We ran r2SCAN+rVV10 on Fm-3m CaF2(111) on C2/c ZrMo2O8(20-1) and found that its work of separation is 0.908 J/m², its shortest distance across is 2.07 Å and its interface dipole is -1.18 eV.
When Fm-3m Ag(110) on Im-3m Ta(110) is calculated with r2SCAN+rVV10, the work of separation is 3.09 J/m², the shortest distance across is 2.73 Å and the contact potential is -0.73 eV.
We ran r2SCAN+rVV10 on trigonal SrMg₂Sb₂(101̄1) on a cubic Si(110) substrate and found that its work of separation is 0.984 J/m², its shortest distance across is 2.55 Å and its interface dipole is -1.60 eV.
When cubic LiCl(100) on a tetragonal SrO₂(001) substrate is calculated with r2SCAN+rVV10, the work of separation is 0.703 J/m², the shortest distance across is 2.13 Å and the interface dipole is 0.756 eV.
We ran r2SCAN+rVV10 on orthorhombic FeAl₃Si₂(001) on an orthorhombic PbZrO₃(001) substrate (remark: this method failed a lab check: work of separation) and found that its work of separation is 2.12 J/m².
We ran r2SCAN+rVV10 on C2/m Al2O3(100) on F-43m InSb(100) and found that its work of separation is 0.319 J/m², its shortest distance across is 2.57 Å and its interface dipole is -0.761 eV.
When rhombohedral KHoS₂(0001) on a rhombohedral Al₂O₃(0001) substrate is calculated with r2SCAN+rVV10, the work of separation is 0.718 J/m², the shortest distance across is 2.49 Å and the interface dipole is -2.37 eV.
We ran r2SCAN+rVV10 on hexagonal AlB₂(101̄1) on a tetragonal AgYTe₂(101) substrate (remark: this method failed a lab check: work of separation) and found that its work of separation is 0.749 J/m².
When P63/mmc BN(0001) on C2/c CaGa4O7(20-1) is calculated with r2SCAN+rVV10, the work of separation is 0.293 J/m², the shortest distance across is 2.38 Å and the interface dipole is -0.992 eV.
We ran r2SCAN+rVV10 on orthorhombic Sc₂Se₃(001) on an orthorhombic TlI(001) substrate and found that its work of separation is 0.537 J/m², its shortest distance across is 2.95 Å and its interface dipole is 0.604 eV.
When C2/c Ta6S(001) on P63/mmc Ru(0001) is calculated with r2SCAN+rVV10, the work of separation is 5.84 J/m², the shortest distance across is 2.49 Å and the contact potential is -1.41 eV.
When Ni(111)/Ta-terminated tungsten carbide-type TaN(101̄2) is calculated with r2SCAN+rVV10, the work of separation is 4.47 J/m², the work of adhesion (at most twice the metal's surface energy) is 4.47 J/m², the contact angle is 36.0 degrees and the spacing is 1.78 Å.
We ran r2SCAN+rVV10 on Cr(110)/ε-TaN-type TaN(101̄1) and found that its work of separation is 3.77 J/m², its work of adhesion (at most twice the metal's surface energy) is 3.77 J/m², its contact angle is 78.3 degrees and its spacing is 1.53 Å.
When I4/mmm Bi2O2Se(103) on R3m BaTiO3(11-20) is calculated with r2SCAN+rVV10, the work of separation is 1.17 J/m², the shortest distance across is 1.85 Å and the interface dipole is 0.182 eV.
We ran r2SCAN+rVV10 on α-Al(100) on a NaCl-type ErAs(100) substrate and found that its work of separation is 1.17 J/m², its shortest distance across is 2.56 Å and its contact potential is 0.291 eV.
We ran r2SCAN+rVV10 on hexagonal Zr(0001) on an orthorhombic FeSe₂(010) substrate, fit 3 (remark: this method failed a lab check: work of separation) and found that its work of separation is 3.50 J/m².